## orthorhombic Na3AlP2 (space group Ibam)
DFT (PBEsol) results
unit-cell volume (Z = 4): 534.2 Å³
volume per atom: 22.26 Å³

## FrK3Cl4 (space group Cmmm)
hybrid DFT (HSE06) results
volume of the conventional unit cell: 571.0 Å³
number of atoms in the cell: 16

## rhombohedral Li3Sc3SiS8 (space group R-3m)
DFT (r2SCAN) results
cell volume V (hexagonal axes): 834.8 Å³
number of formula units Z: 3
volume per atom: 18.55 Å³

## In5BN6 (space group P3m1)
DFT (r2SCAN) results
cell volume V (12 atoms): 170.0 Å³

## CdIn2Se4 (space group Aem2)
PET-MAD-S 1.6 (machine-learned potential) results
conventional cell volume: 821.0 Å³
number of atoms in the cell: 28

## tetragonal samarium vanadate (space group I41/amd)
DFT (r2SCAN) results
volume of the conventional unit cell (24 atoms): 337.4 Å³
volume per atom: 14.06 Å³

## orthorhombic YCr2B6 (space group Immm)
DFT (r2SCAN) results
volume of the conventional unit cell: 163.6 Å³
number of formula units Z: 2
volume per atom: 9.088 Å³

## orthorhombic Pt4AgTiCu4 (space group Pmmm)
DFT (r2SCAN) results
volume of the unit cell: 140.0 Å³
number of formula units Z: 1
volume per atom: 14.00 Å³

## orthorhombic In3B2As5 (space group Imm2)
GAM results
unit cell volume: 456.3 Å³
number of atoms in the cell: 20
volume per atom: 22.81 Å³

## orthorhombic FePt3Ni4 (space group Immm)
EAM (force field) results
conventional cell volume: 193.3 Å³
number of formula units Z: 2
volume per atom: 12.08 Å³

## tetragonal MgTl2HfTe4 (space group P4/nbm)
PET-OMAD-S (machine-learned potential) results
volume of the unit cell: 501.8 Å³
number of formula units Z: 2
volume per atom: 31.36 Å³

## orthorhombic In2B3As2Sb3 (space group Imm2)
hybrid DFT (HSE06) results
conventional cell volume (20 atoms): 435.5 Å³
volume per atom: 21.78 Å³